Simulation summary

| Compound | Symmetry | Case | Functional | Remark | Result |
|---|---|---|---|---|---|
| RhPdPt4 | Fddd | - | DFT (r2SCAN) | - | mean field temperature 359 K; Curie Weiss temperature 324 K; magnon bandwidth 665 meV |
| LaScF₆ | Fm-3m, no. 225 | - | DFT (r2SCAN) | - | mean on site force constant (La) 228 N/m; mean on site force constant (Sc) 319 N/m; mean on site force constant (F) 91 N/m |
| BC8 Si | - | - | r2SCAN with spin–orbit coupling | The undoped crystal's own electrons and holes change the coefficient by 10 μV/K or more up to 10²⁰ per cm³ at 300 K, up to 10²⁰ at 600 K and up to 10²⁰ at 900 K, and the second set's often at heavier doping and lower temperature too. Those values, of which some even have their sign reversed, hang on the overlap, and on giving electrons and holes the same relaxation time. r2SCAN can close a real gap. HSE06 gives these bands no gap | undoped Seebeck coefficient (300 K) -21 μV/K; undoped Seebeck coefficient (600 K) -4 μV/K; undoped Seebeck coefficient (900 K) -18 μV/K |
| Ti₂CdC MAX phase | - | - | DFT (r2SCAN) | - | mean Bader basin volume (Ti) 10.6 Å³; mean Bader basin volume (Cd) 25.1 Å³; mean Bader basin volume (C) 13.5 Å³ |
| TiCrAs | Pnma, no. 62 | - | DFT (r2SCAN) | - | nearest neighbours (Cr–As) 2.47 Å; nearest neighbours (Ti–As) 2.62 Å |
| α-Bi₂O₃ | P2₁/c, no. 14 | substitutional F on the O site, Wyck. 4e, frac. coords 0.28 0.2 0.21, defect's lowest-energy growth limit | r2SCAN with HSE06 band edges | - | formation energy with Fermi level in mid gap 0.00 eV |
| Ca₂Ga₃Ge | Cm, no. 8 | - | DFT (r2SCAN) | - | volume 21.2 Å³ per atom |
| TlHgSbS₃ | P2₁/m, no. 11 | - | r2SCAN+rVV10 | - | volume 26.0 Å³ per atom |